r2SCAN meta-GGA predicts that FePbF4 [I4/mcm] (remark: another spin order may be lower) has a total magnetic moment of 4.00 μB/formula unit.